crystal & space group & theory & remark & result & experimental value \\
\hline
chalcopyrite AgInTe$_2$ & - & r²SCAN+rVV10 & - & density ρ 5.93 g/cm^3; E$_{compound}$ − E$_{competing}$ phases -20 meV per atom; cohesive energy 3.03 eV/atom & density 6.08 g/cm³ (chalcopyrite), cohesive energy 2.68 eV per atom (mass spectrometry) \\
SrPt$_2$Al$_2$ & I4/mmm & DFT (r2SCAN) & - & density ρ 8.91 g/cm^3; E$_{compound}$ − E$_{competing}$ phases -32 meV per atom; cohesive energy 5.14 eV/atom; N(E$_F$) 0.41 per eV per atom & - \\
Al2Te2S & C2 & r²SCAN+rVV10 & - & density ρ 3.70 g/cm^3; E$_{compound}$ − E$_{competing}$ phases 72 meV per atom; cohesive energy 3.82 eV/atom & - \\
a-Sr$_{18.7}$Si$_{16.5}$Al$_{9.4}$O$_{34.9}$N$_{20.5}$ & - & a learned potential & - & density ρ 3.628 g/cm^3; number density n 68.239 atoms/nm³; average coordination number of the cations 5.133 & - \\
Y2Cu2O5 & Pnma & r²SCAN+U & - & density ρ 5.16 g/cm^3; E$_{compound}$ − E$_{competing}$ phases 49 meV per atom & - \\
amorphous Fe-Co-B alloy (34 at.% Co and 14 at.% B, balance Fe) & - & DFT (r2SCAN) & a learned potential made the glass & density ρ 7.850 g/cm^3; mean coordination number ⟨r⟩ 12.41; avg. bond length 2.486 Å; formation energy 0.028 eV/atom & - \\
Ca$_2$MnRhO$_6$ & P2$_1$/m & r²SCAN+U & - & density ρ 5.11 g/cm^3 & - \\
Ho$_3$Ge$_2$Si$_3$ & P$\bar{6}$2c & DFT (r2SCAN) & - & density ρ 7.52 g/cm^3; E$_{compound}$ − E$_{competing}$ phases 39 meV per atom; N(E$_F$) 0.22 per eV per atom & - \\